Simulation summary

Compound & Symmetry & Method & Result \\
\hline
Ba3La4O9 & R3 & r2SCAN meta-GGA & αe 3.05; conduction-band polaron binding energy 159 meV; effective mass of the electron polaron 1.3 m_e; averaged LO-phonon energy ELO 50 meV \\
ReBr3 & R-3m & r²SCAN+rVV10 and r²SCAN & αe 1.84; conduction-band polaron binding energy 46 meV; averaged LO-phonon energy ELO 25 meV \\
HP-clinoenstatite MgSiO3 & - & r2SCAN meta-GGA & αe 1.87; conduction-band polaron binding energy 164 meV; effective mass of the electron polaron 0.61 m_e; Fröhlich polaron coupling constant for holes 5.42; polaron binding energy for holes 510 meV; averaged LO-phonon energy ELO 86 meV \\
CuAu-ordered InGaP2 & P-4m2 & r2SCAN meta-GGA & αe 0.130; conduction-band polaron binding energy 5.8 meV; effective mass of the electron polaron 0.11 m_e; Fröhlich polaron coupling constant for holes 0.236; polaron binding energy for holes 10 meV; hole polaron effective mass 0.37 m_e \\
Ba2HfTe2S2 & I4/mmm & r²SCAN+rVV10 and r²SCAN & αe 1.30; conduction-band polaron binding energy 33 meV; effective mass of the electron polaron 0.45 m_e; Fröhlich polaron coupling constant for holes 1.31; polaron binding energy for holes 35 meV; hole polaron effective mass 0.46 m_e \\
CaV2O6 & C2/c & r2SCAN meta-GGA & αe 5.07; conduction-band polaron binding energy 377 meV; Fröhlich polaron coupling constant for holes 5.66; averaged LO-phonon energy ELO 70 meV \\
AcCl3 & P63/m & r²SCAN+rVV10 and r²SCAN & αe 3.50; conduction-band polaron binding energy 104 meV; effective mass of the electron polaron 1.8 m_e; averaged LO-phonon energy ELO 28 meV \\
alpha-Zn3(BO3)(PO4) & - & r2SCAN meta-GGA & αe 2.48; conduction-band polaron binding energy 142 meV; effective mass of the electron polaron 0.73 m_e; averaged LO-phonon energy ELO 55 meV \\
MgBe2Te3 & Cc & r²SCAN+rVV10 and r²SCAN & αe 0.401; conduction-band polaron binding energy 19 meV; effective mass of the electron polaron 0.39 m_e; Fröhlich polaron coupling constant for holes 0.506; polaron binding energy for holes 24 meV; averaged LO-phonon energy ELO 47 meV \\
K3Al2As3 & P21/m & r²SCAN+rVV10 and r²SCAN & αe 1.08; conduction-band polaron binding energy 24 meV; effective mass of the electron polaron 0.35 m_e; Fröhlich polaron coupling constant for holes 2.14; polaron binding energy for holes 49 meV; hole polaron effective mass 1.7 m_e \\
ZrNb3O6 & R-3 & r2SCAN meta-GGA & αe 2.69; conduction-band polaron binding energy 202 meV; Fröhlich polaron coupling constant for holes 1.97; polaron binding energy for holes 147 meV; hole polaron effective mass 3.9 m_e; averaged LO-phonon energy ELO 72 meV \\
Na2Mg2FeH8 & Pbam & r2SCAN meta-GGA & αe 3.08; conduction-band polaron binding energy 208 meV; Fröhlich polaron coupling constant for holes 8.58; averaged LO-phonon energy ELO 64 meV \\
β-SrGe(PO4)2 & - & r2SCAN meta-GGA & αe 3.70; conduction-band polaron binding energy 198 meV; effective mass of the electron polaron 1.6 m_e; averaged LO-phonon energy ELO 50 meV \\
Ca3(BO3)As & P63/mmc & r2SCAN meta-GGA & αe 1.33; conduction-band polaron binding energy 59 meV; effective mass of the electron polaron 0.38 m_e; Fröhlich polaron coupling constant for holes 3.13; polaron binding energy for holes 143 meV; hole polaron effective mass 4.8 m_e \\
Zn2In2O5 & R3m & r2SCAN meta-GGA & αe 1.09; conduction-band polaron binding energy 60 meV; effective mass of the electron polaron 0.24 m_e; Fröhlich polaron coupling constant for holes 4.55; polaron binding energy for holes 257 meV; averaged LO-phonon energy ELO 54 meV \\
Pb2O3 & R-3 & r2SCAN meta-GGA & αe 2.05; conduction-band polaron binding energy 111 meV; effective mass of the electron polaron 1.9 m_e; Fröhlich polaron coupling constant for holes 2.33; polaron binding energy for holes 122 meV; hole polaron effective mass 2.5 m_e \\